DFT results

| Compound | Symmetry | Functional | Result |
|---|---|---|---|
| InPu2F8 | Cm | r2SCAN+U | ħω_p 0.17 eV; Fermi velocity v_F (rms) 0.16 ×10⁵ m/s; ρλ 266 ×10⁻¹⁶ Ω m²; plasma frequency along the direction where it is lowest 0.13 eV; largest principal value of ω_p 0.22 eV; figure of merit ρλ along the optimal transport axis 187 ×10⁻¹⁶ Ω m² |
| ZrNb3Mn8 | Cm | r2SCAN | ħω_p 1.60 eV; Fermi velocity v_F (rms) 1.39 ×10⁵ m/s; ρλ 29.4 ×10⁻¹⁶ Ω m²; plasma frequency along the direction where it is lowest 1.36 eV; largest principal value of ω_p 1.85 eV; figure of merit ρλ along the optimal transport axis 23.0 ×10⁻¹⁶ Ω m² |
| PdPtAuB | R3m | r2SCAN | ħω_p 4.75 eV; Fermi velocity v_F (rms) 7.07 ×10⁵ m/s; ρλ 16.8 ×10⁻¹⁶ Ω m²; plasma frequency along the direction where it is lowest 4.09 eV; largest principal value of ω_p 5.85 eV; figure of merit ρλ along the optimal transport axis 12.7 ×10⁻¹⁶ Ω m² |
| SrAu2Si2 | I4/mmm | r2SCAN | ħω_p 5.68 eV; Fermi velocity v_F (rms) 9.05 ×10⁵ m/s; ρλ 14.3 ×10⁻¹⁶ Ω m²; plasma frequency along the direction where it is lowest 5.45 eV; largest principal value of ω_p 6.11 eV; figure of merit ρλ along the optimal transport axis 12.5 ×10⁻¹⁶ Ω m² |
| La3Y3ScSe8 | R-3m | r2SCAN+rVV10 | ħω_p 3.51 eV; Fermi velocity v_F (rms) 5.27 ×10⁵ m/s; ρλ 22.9 ×10⁻¹⁶ Ω m²; plasma frequency along the direction where it is lowest 3.48 eV; largest principal value of ω_p 3.53 eV; figure of merit ρλ along the optimal transport axis 22.6 ×10⁻¹⁶ Ω m² |
| WNi2Si3 | Pmc21 | r2SCAN | ħω_p 3.64 eV; Fermi velocity v_F (rms) 5.63 ×10⁵ m/s; ρλ 22.1 ×10⁻¹⁶ Ω m²; plasma frequency along the direction where it is lowest 1.58 eV; largest principal value of ω_p 4.55 eV; figure of merit ρλ along the optimal transport axis 15.2 ×10⁻¹⁶ Ω m² |
| Ba2NiRhSn4 | Amm2 | r2SCAN | ħω_p 3.83 eV; Fermi velocity v_F (rms) 5.74 ×10⁵ m/s; ρλ 20.0 ×10⁻¹⁶ Ω m²; plasma frequency along the direction where it is lowest 2.87 eV; largest principal value of ω_p 4.38 eV; figure of merit ρλ along the optimal transport axis 15.6 ×10⁻¹⁶ Ω m² |
| W6Mn7 | R-3m | r2SCAN | ħω_p 1.68 eV; Fermi velocity v_F (rms) 1.45 ×10⁵ m/s; ρλ 27.5 ×10⁻¹⁶ Ω m²; plasma frequency along the direction where it is lowest 1.63 eV; largest principal value of ω_p 1.78 eV; figure of merit ρλ along the optimal transport axis 24.9 ×10⁻¹⁶ Ω m² |
| TiNiRhIn | F-43m | r2SCAN | ħω_p 1.48 eV; Fermi velocity v_F (rms) 1.86 ×10⁵ m/s; ρλ 45.5 ×10⁻¹⁶ Ω m² |
| Cu4Au11Zn9 | Cmmm | r2SCAN | ħω_p 6.60 eV; Fermi velocity v_F (rms) 10.2 ×10⁵ m/s; ρλ 12.1 ×10⁻¹⁶ Ω m²; plasma frequency along the direction where it is lowest 6.37 eV; largest principal value of ω_p 6.90 eV; figure of merit ρλ along the optimal transport axis 10.6 ×10⁻¹⁶ Ω m² |
| ZrCoPdAl | F-43m | r2SCAN | ħω_p 3.56 eV; Fermi velocity v_F (rms) 4.68 ×10⁵ m/s; ρλ 18.6 ×10⁻¹⁶ Ω m² |
| Fe3Co4Ge2 | P-3m1 | r2SCAN | ħω_p 5.52 eV; Fermi velocity v_F (rms) 4.64 ×10⁵ m/s; ρλ 11.9 ×10⁻¹⁶ Ω m²; plasma frequency along the direction where it is lowest 5.02 eV; largest principal value of ω_p 5.76 eV; figure of merit ρλ along the optimal transport axis 10.8 ×10⁻¹⁶ Ω m² |
| Sc5Rh4Pt | P4/mmm | r2SCAN | ħω_p 4.38 eV; Fermi velocity v_F (rms) 5.59 ×10⁵ m/s; ρλ 15.5 ×10⁻¹⁶ Ω m²; plasma frequency along the direction where it is lowest 3.90 eV; largest principal value of ω_p 4.61 eV; figure of merit ρλ along the optimal transport axis 14.2 ×10⁻¹⁶ Ω m² |
| GdAl | Pbcm | r2SCAN | ħω_p 2.06 eV; Fermi velocity v_F (rms) 2.58 ×10⁵ m/s; ρλ 33.0 ×10⁻¹⁶ Ω m²; plasma frequency along the direction where it is lowest 1.50 eV; largest principal value of ω_p 2.80 eV; figure of merit ρλ along the optimal transport axis 19.2 ×10⁻¹⁶ Ω m² |
| TbIr4B4 | P4_2/n | r2SCAN | ħω_p 2.43 eV; Fermi velocity v_F (rms) 3.43 ×10⁵ m/s; ρλ 30.8 ×10⁻¹⁶ Ω m²; plasma frequency along the direction where it is lowest 1.70 eV; largest principal value of ω_p 3.45 eV; figure of merit ρλ along the optimal transport axis 16.9 ×10⁻¹⁶ Ω m² |
| CaLaCu2O5 | P4/mmm | r2SCAN | ħω_p 1.13 eV; Fermi velocity v_F (rms) 2.80 ×10⁵ m/s; ρλ 112 ×10⁻¹⁶ Ω m²; plasma frequency along the direction where it is lowest 0.78 eV; largest principal value of ω_p 1.26 eV; figure of merit ρλ along the optimal transport axis 86.5 ×10⁻¹⁶ Ω m² |